Q: What does r2SCAN give for Ti2CN in R-3m?
A: The Ti 3d projected DOS at the Fermi level (states/eV per Ti atom) is 0.54, the C 2p projected DOS at the Fermi level (states/eV per C atom) is 0.099 and the N 2p projected DOS at the Fermi level (states/eV per N atom) is 0.12.

Q: What does HSE06 give for In2GaP3 in P3m1?
A: The calculated minimum direct band gap is 1.394 eV.

Task: estimate the HSE06 result for TlVW2O8 in P-3m1.
Answer: calculated direct gap E$_{g}$^dir 2.97 eV and calculated energy gap including spin-orbit interaction 2.97 eV

Task: estimate the r2SCAN result for SrPd$_{3}$O$_{4}$ in Pm-3n, no. 223.
Answer: average frequency weighted by the Sr partial VDOS 166 cm^-1, average frequency weighted by the Pd partial VDOS 191 cm^-1 and average frequency weighted by the O partial VDOS 444 cm^-1

Q: What does r2SCAN give for Li$_{2}$AcPuO$_{6}$ in R-3, no. 148?
A: The electron effective mass for density of states calculations is 8.1 m_0, the electron effective density of states (Nc) at room temperature is 5.8e+20 cm^-3, the energy offset of the next same-spin conduction band is 0.01 eV, the hole effective mass is 8.3 m_0, the DOS effective mass m*$_{DOS}$ (holes) is 18 m_0 and the effective density of states at the valence band edge at room temperature is 2e+21 cm^-3.

Task: estimate the GW (G0W0 from r2SCAN) result for MgF$_{2}$ in Pbcn, no. 60.
Answer: calculated VBM–CBM gap 12.8 eV
Experiment gives MgF2 (P42/mnm) a band gap of 12.0 eV.

Task: estimate the PBE0 result for a nearest-neighbor Mg$_\text{Si}$–Cu$_\text{i}$ pair in α-quartz SiO$_{2}$ (remark: Mg_Si–Cu_i(0) can rearrange into a lower defect; Mg_Si–Cu_i can rearrange into a lower defect).
Answer: E$_{bind}$ ((Mg$_\text{Si}$-Cu$_\text{i}$)$^{×}$ from Mg$_\text{Si}$′ + Cu$_\text{i}^{•}$, isolated defects minus complex) 3.91 eV

Q: What does r2SCAN give for FeCo3Al2 in P4/mmm?
A: The crystal density is 6.95 g/cm3, the formation energy ΔE$_{cp}$ relative to the most competing phases is 22 meV atom⁻¹, the E$_{coh}$ is 4.76 eV per atom and the total density of states (TDOS) at E$_{F}$ is 0.22 per eV per atom.